Computed values

When LuZr2NbO8 [C2] is calculated with r2SCAN, the elastic shear modulus is 32 GPa and the modulus of elasticity is 91 GPa.

We ran r2SCAN+rVV10 with HSE06 band edges on Fm-3m Li2S(111) on I222 Ag2BaSnS4(010) and found that its valence band step from Ag2BaSnS4 to Li2S is -0.147 eV and its conduction band step from Ag2BaSnS4 to Li2S is 2.86 eV.

When MnVO(PO4) [P-1] (temperature: 600 K) is calculated with r2SCAN+U, the 50% quantile of the κ_L-weighted phonon frequency distribution is 71 cm⁻¹ and the 90% quantile of the κ_L-weighted phonon frequency distribution is 228 cm⁻¹.

We ran r2SCAN on CsK2PdF5 [P4/mbm] and found that its bulk/shear modulus ratio is 1.95, its speed of sound (longitudinal) is 3.60 km/s, its v_t is 1.99 km/s, its v_m is 2.21 km/s, its T_Debye is 249 K and its minimum lattice thermal conductivity is 0.60 W m-1 K-1.

We ran r2SCAN+rVV10 with HSE06 band edges on the MgSe2(110) (Pa-3)/ZnS(110) (F-43m) heterojunction and found that its valence band step from ZnS to MgSe2 is 0.57 eV and its conduction band step from ZnS to MgSe2 is -0.17 eV.

When aluminum replacing germanium in V6IrGe [Pm-3] (substitution level 1/4) is calculated with r2SCAN, the energy of substitution is 0.5 eV.

When electrons in K3NaW2O8 [C2/c] is calculated with r2SCAN with spin–orbit coupling (remark: The electrons are so heavy that they may hop rather than move in bands, which the calculation assumes), the Seebeck coefficient at 600 K and a carrier concentration of 1e+18 cm⁻³ is -741 μV/K, the Seebeck coefficient at 600 K and a carrier concentration of 1e+19 cm⁻³ is -542 μV/K, the Seebeck coefficient at 600 K and a carrier concentration of 1e+20 cm⁻³ is -344 μV/K and the Seebeck coefficient at 600 K and a carrier concentration of 1e+21 cm⁻³ is -148 μV/K.

When Li2RhPtCd2In2 [P-4m2] is calculated with r2SCAN, the Cd-site V_zz is -0.77 ×10²¹ V/m², the EFG asymmetry parameter η at the Cd site is 0.73, the In-site V_zz is -2.86 ×10²¹ V/m², the EFG asymmetry parameter η at the In site is 0.85, the magnitude of C_Q(In) is 53.4 MHz and the highest NQR transition frequency for In is 8.36 MHz.

When anatase (titanium(IV) oxide) (uniaxial strain ε = +1.5% along [100]) is calculated with r2SCAN+D3(BJ), the min. optical phonon freq. at Γ (imag. as negative) is 118.9 cm⁻¹, the ε_∞ (isotropic average) is 6.018 and the isotropically averaged refractive index n(λ → ∞) is 2.453. In the lab, unstrained TiO2 (anatase, I41/amd) shows an electronic permittivity of 6.25 (at 600 nm) and a refractive index of 2.5612 (at 589.3 nm).

We ran r2SCAN on an Au3Hg(10-10) slab [P-3m1] and found that its γ_surf is 0.5 J/m².

We ran r2SCAN+rVV10 on FrYSiS4 [P2_12_12_1] and found that its convex hull distance ΔE_hull is 0.0 meV/atom, its D_calc is 4.12 g cm⁻³ and its spin-orbit-corrected formation energy per atom is -1.672 eV/atom.

When the Ru2B3/α-Ga2O3(0001) interface is calculated with r2SCAN with HSE06 band edges (remark: this method failed its lab check), the n-SBH is 1.04 eV and the p-SBH is 3.58 eV.

We ran Boltzmann equation in PET-MAD, on a structure that the potential relaxed and DFT didn't, with Y's mass set to 45 on YBO3 (yttrium orthoborate) [Cmcm] (temperature: 300, mass of: Y, mass: 45.0) and found that its wave-like tunneling fraction of κ_L at room temperature from the Boltzmann transport equation with a machine learning potential and one element's atomic mass altered is 6.00 %, its relative contribution of four-phonon processes to the scattering of heat-carrying modes at room temperature, from the Boltzmann transport equation with a machine-learned potential and one element's atomic mass modified is 4.0 %, its κ-weighted median phonon MFP at room temperature with mass substitution on one element (Boltzmann transport, ML force field) is 41.6 nm, its a-axis lattice thermal conductivity at room temperature (BTE, machine-learned potential, atomic mass of one element modified) is 7.34 W m-1 K-1, its κ_L along b at room temperature (BTE, MLIP, one element's mass modified) is 8.79 W m-1 K-1 and its lattice thermal conductivity along the c axis at room temperature (BTE, machine-learning potential) with the atomic mass of one element changed is 10.57 W m-1 K-1.

When Y3Rh8Bi [R3m] is calculated with r2SCAN, the NN Rh–Rh separation is 2.64 Å, the Rh–Bi nearest-neighbor distance is 3.05 Å and the Y–Rh nearest-neighbor distance is 3.05 Å.

When Sr2MgP2 [Cmc2_1] is calculated with PET-OMat-S (machine-learned potential), the bulk modulus is 43 GPa.

We ran MS2 on In2Al3As3P2 [Imm2] (remark: doubtful: it includes the strain energy of another functional's geometry) and found that its ΔE_f is -0.5 eV/atom.

When VSe2 (vanadium(IV) selenide) [Cmce] is calculated with r2SCAN+rVV10, the mean net atomic charge of V from Bader analysis is 1.36 e and the mean net atomic charge of Se from Bader analysis is -0.68 e.

We ran r2SCAN on Hf3GeC2 [P63/mmc] and found that its mean atomic volume is 15 A^3/atom.

When neodymium replacing lanthanum in La2Ti2SiO9 [C2/m] (4i site at (0.11, 0, 0.69), under the growth conditions most favorable for the defect) is calculated with r2SCAN with HSE06 band edges, the formation energy ΔE_f with the Fermi level at the center of the bandgap is 0.05 eV.

We ran HSE06 on an alpha-PbO2-type germanium(IV) oxide(001) slab (outermost layer O, subsurface Ge, from the bulk band edges) and found that its surface electron affinity χ is 5.0 eV.

When RbKPtSe2 [Imm2] is calculated with r2SCAN+rVV10, the ΔE_f is -1.1 eV/atom.

When Ca3PdPt2 [Cmmm] is calculated with r2SCAN, the elastic shear modulus is 25.3 GPa, the modulus of elasticity is 68.0 GPa, the Poisson's ratio is 0.34, the D_calc is 8.12 g cm⁻³, the bulk modulus of elasticity is 72.8 GPa and the universal elastic anisotropy index is 0.78.

We ran r2SCAN on a chlorine–chlorine defect pair (Cl_Te–Cl_Te) in zinc-blende ZnTe (remark: the host may rearrange around Cl_Te–Cl_Te(-2); the host may rearrange around Cl_Te(-1)) and found that its complex binding energy for Cl_Te^1- + Cl_Te^1- -> (Cl_Te-Cl_Te)^2- (positive = bound) is 0.14 eV.

We ran HSE06 on (NO2)B2F7 [C2] and found that its computed smallest direct gap is 6.22 eV.

We ran r2SCAN on InSb2O4Cl [P4/mmm] and found that its in-plane (ab) hole effective mass is 0.70 m0 and its hole effective mass along [001] is 1.1 m0.

We ran r2SCAN shifted to the HSE06 gap on Sr2ScHO3 [P4/nmm] and found that its refractive index perpendicular to the c axis at 589 nm is 1.92 and its n (E ∥ c, λ = 589 nm) is 1.93.

When FeIn(BO3)2 [R-3] is calculated with r2SCAN+U, the elastic shear modulus is 88 GPa and the modulus of elasticity is 229 GPa.

When the Co2FeAl(111) (Fm-3m)/PtIn2(111) (Fm-3m) interface is calculated with r2SCAN+rVV10, the work of interfacial separation is 2.65 J/m², the shortest distance across the interface is 2.49 Å and the work function difference (Co2FeAl minus PtIn2) is -0.32 eV.

When LaMg2Cu2Ge2 [R-3m] is calculated with r2SCAN, the La-site V_zz is 1.05 ×10²¹ V/m², the EFG asymmetry parameter η at the La site is 0.00, the magnitude of C_Q(La) is 5.22 MHz, the highest NQR transition frequency for La is 1.12 MHz, the Mg-site V_zz is 0.38 ×10²¹ V/m² and the EFG asymmetry parameter η at the Mg site is 0.00.

When AgAl2Te4 [P-42m] is calculated with r2SCAN+rVV10, the elastic tensor component C11 is 49.6 GPa, the elastic tensor component C12 is 37.5 GPa, the elastic tensor component C13 is 23.2 GPa, the elastic tensor component C33 is 49.1 GPa, the elastic tensor component C44 is 15.2 GPa and the elastic tensor component C66 is 12.2 GPa.

We ran mBEEF on NiO (nickelous oxide) [R-3m] (uniaxial strain ε = -2% along [1-100]) and found that its total magnetic moment per atom is 0.0 μB per atom.

We ran r2SCAN+rVV10 on Ag2WS4 (silver tetrathiotungstate) [P-42m] and found that its F_vib(50 K) is 36 meV/atom, its F_vib(100 K) is 30 meV/atom, its F_vib(200 K) is 8 meV/atom, its F_vib(298 K) is -24 meV/atom, its F_vib(600 K) is -162 meV/atom and its F_vib(1000 K) is -405 meV/atom.